Computed values

With r²SCAN with HSE06 band edges, we obtain for interstitial N in 4H-AlN (P63mc) (remark: further charges may be stable) a zero phonon line (hole capture at charge -1) of 2.78 eV, a relaxation energy (hole capture at charge -1) of 1.12 eV, a mean phonon energy (hole capture at charge -1) of 72 meV, a lower bound on the Huang Rhys factor (hole capture at charge -1) of 15.4, a classical barrier to nonradiative capture (hole capture at charge -1) of 0.62 eV and an emission peak if radiative (hole capture at charge -1) of 1.66 eV. With r²SCAN+rVV10 with HSE06 band edges, we obtain for a Cl atom occupying a S lattice site in ottemannite Sn₂S₃ (site 4c at 0.28 0.25 0.71) (remark: further charges may be stable) a zero phonon line (hole capture at charge -1) of 0.93 eV, a relaxation energy (hole capture at charge -1) of 0.42 eV, a mean phonon energy (hole capture at charge -1) of 24 meV, a lower bound on the Huang Rhys factor (hole capture at charge -1) of 17.5, a classical barrier to nonradiative capture (hole capture at charge -1) of 0.15 eV and an emission peak if radiative (hole capture at charge -1) of 0.51 eV.